Calculated properties

| compound | space group | system | method | remark | result | experiment |
|---|---|---|---|---|---|---|
| OsW2N | P6_3/mmc, hexagonal | - | DFT (r2SCAN) | - | volumetric mass density 18.90 g/cm³; E_compound − E_competing phases 16 meV per atom; atomization energy per atom 7.49 eV/atom; N(EF) 0.30 per eV per atom | - |
| Mg3Rb2GeAs4 | C222, orthorhombic | - | r²SCAN+rVV10 | - | Rb-site Vzz -1.95 ×10²¹ V/m²; EFG asymmetry parameter η at the Rb site 0.89; unsigned quadrupole coupling constant (QCC) of Rb 6.29 MHz; highest zero-field quadrupole resonance frequency of the Rb nuclei 3.54 MHz; Ge-site Vzz 0.72 ×10²¹ V/m²; EFG asymmetry parameter η at the Ge site 0.01 | - |
| Cu3Pd4Cr | P4/mmm, tetragonal | - | DFT (r2SCAN) | - | magnetic moment 0.00 μB/atom | - |
| Cu4IrHf | F-43m, cubic | - | DFT (r2SCAN) | - | DOS at EF 0.86 per eV per atom | - |
| Ga5CuTe8 | P-42m, tetragonal | - | r²SCAN with spin–orbit coupling | - | spin-orbit split-off energy 0.53 eV; spin splitting of the valence band 0.00 meV; valence-band spin-splitting strength αv 0.24 eV Å; conduction band spin-splitting energy 12 meV; SOC-induced spin-splitting parameter α (conduction band) 0.27 eV Å | - |
| NbAlSr2O6 | Fm-3m, cubic | point defect Vac_O | DD-RSH-CAM | - | (2+/+) double donor level above the valence band 4.00 eV; (2+/+) double donor level below the conduction band 1.73 eV; (+/0) donor level above the valence band 4.71 eV; (+/0) donor level below the conduction band 1.01 eV; (0/−) acceptor level above the valence band 4.76 eV; (0/−) acceptor level below the conduction band 0.97 eV | - |
| ScTlS2 | P6_3/mmc, hexagonal | holes in the valence band | HSE06 with spin–orbit coupling | - | S (300 K, doping 1e+18 cm⁻³) 385 μV/K; S (300 K, doping 1e+19 cm⁻³) 196 μV/K; S (300 K, doping 1e+20 cm⁻³) 59 μV/K | - |
| C6H5NO3 | P2_1/m, monoclinic | P = 2 GPa | r²SCAN+D3(BJ)-ATM | - | direction-averaged hole mass mh (harmonic mean) 1.952 m0 | - |
| SrS3 | Aea2, orthorhombic | point defect As_S, 4a (0, 0, 0.46) | r²SCAN+rVV10 with HSE06 band edges | further charges may be stable | emission FWHM at room temperature for electron capture in charge state 0 0.35 eV | - |
| HfInCuSe3 | Cmcm, orthorhombic | - | DFT (r2SCAN) | - | elastic stiffness C44 8.3 GPa; elastic stiffness C55 28.2 GPa; elastic stiffness C66 22.0 GPa | - |
| AlCu2Ta | P4/mmm, tetragonal | - | r²SCAN+SOC | - | calculated band-gap energy 0.00 eV | - |
| Mg2SiS4 | P-3m1, trigonal | -1% [11-20] uniaxial strain | DFT-PBEsol | - | electron effective mass 0.32 m0 | - |
| Ga9Fe2Ba | P6/mmm, hexagonal | - | DFT (r2SCAN) | - | minimum Fe–Ga interatomic distance 2.31 Å; minimum Ba–Ga interatomic distance 3.47 Å | - |
| Ti3ScN4 | R-3m, rhombohedral | - | r²SCAN, at 300 K with vibrations | - | vibrationally corrected r²SCAN volume at room temperature 9.99 Å3/atom | - |
| C9H7IN2O | P-1 | - | r²SCAN+rVV10 | - | calculated band-gap energy 2.97 eV | - |
| HfNbSe4 | C2/m | - | r²SCAN+rVV10 | - | cell volume per atom 23.5 Å3/atom | - |
| AlPt8 | I4/mmm, tetragonal | [001] axis strained by -3%, remaining dimensions unchanged | SCAN | - | calculated band-gap energy 0.00 eV | - |
| HgCu4 | I4/m | +1% uniaxial strain along [110] | DFT (r2SCAN) | - | lowest zone-center optical phonon frequency (negative if imaginary) 102.2 cm-1 | - |
| AlBa | P6_3/mmc, hexagonal | - | r²SCAN+rVV10 | - | ε1 at 633 nm -2.3; imaginary dielectric function ε2(633 nm) 14 | - |
| Ga2Ag3Sc4 | C2/m, monoclinic | - | DFT (r2SCAN) | - | Sc 3d partial density of states at the Fermi level per eV per Sc atom 1.07; Ag 4d partial density of states at the Fermi level per eV per Ag atom 0.065; Ga 4s partial density of states at the Fermi level per eV per Ga atom 0.018; Ga 4p partial density of states at the Fermi level per eV per Ga atom 0.31 | - |
| BaAlGeH | P3m1 | - | DFT (r2SCAN) | signs depend on the cell's orientation | r33 (electronic contribution) -10.3 pm/V; r51 (electronic contribution) -1.61 pm/V; r22 (electronic contribution) -0.38 pm/V; r13 (electronic contribution) -1.25 pm/V | - |
| ordered In1.5Al0.5O3 | R-3, rhombohedral | point defect Mg_Al, site 3b, x/a = 0, y/b = 0, z/c = 0.5 | r²SCAN with HSE06 band edges | further charges may be stable | emission FWHM at room temperature for electron capture in charge state 0 0.58 eV | - |
| PtCeGe | Pmmn, orthorhombic | - | DFT (r2SCAN) | - | calculated band gap in the presence of spin-orbit coupling 0.00 eV | - |
| MgZn4SSe4 | R3m | -0.75% biaxial strain in the (10-10) plane | hybrid DFT (HSE06) | - | calculated band-gap energy 2.61 eV | - |
| NbTiC2 | P-6m2, hexagonal | - | hybrid DFT (HSE06) | - | lowest zone-center optical phonon frequency (negative if imaginary) 289.7 cm-1 | - |
| Zr4AsN3 | P63/mmc | - | DFT (r2SCAN) | - | reflectance at a wavelength of 450 nm 59 %; reflectance at a wavelength of 550 nm 69 %; reflectance at a wavelength of 633 nm 73 %; reflectance at a wavelength of 650 nm 74 % | - |
| HgPd6Ti | P4/mmm, tetragonal | - | DFT (r2SCAN) | - | ε2 at 3 eV excluding the intraband (Drude) term 16; ε2 at 5 eV excluding the intraband (Drude) term 5.8 | - |
| suolunite (Ca2Si2O5(OH)2·H2O) | - | - | hybrid DFT (HSE06) | - | high-frequency dielectric constant 2.60; optical index n 1.61; refractive index anisotropy (Δn) 0.010; below-gap reflectance 0.055; electronic contribution to the polarizability 13.6 Å³ per formula unit | refractive index 1.61 (suolunite, at 589 nm, least principal value) |
| sphalerite-type CdTe | - | F_Te–Vac_Cd center | DFT (r2SCAN) | - | (+/−) transition level above the valence band 0.03 eV | - |
| SnZnSr2O5 | Cmc2_1, orthorhombic | - | DFT (r2SCAN) | - | me* along a 0.29 m0; electron effective mass along b 0.35 m0; electron m* (∥ c) 0.39 m0 | - |
| CaAu11Sn | C2/m | - | DFT (r2SCAN) | - | dNN(Au–Au) 2.75 Å; minimum Au–Sn interatomic distance 2.78 Å; minimum Ca–Au interatomic distance 3.30 Å | - |
| Cr2Se3 | R-3m, rhombohedral | - | r²SCAN+rVV10 shifted to the HSE06 gap | - | refractive index extrapolated to infinite wavelength 3.52; high-frequency dielectric constant 12.4; refractive index at a wavelength of 589 nm 4.76; birefringence Δn at long wavelengths 0.145; birefringence (λ = 589 nm) 1.508; direct absorption edge (α = 1 μm⁻¹) 1.33 eV | - |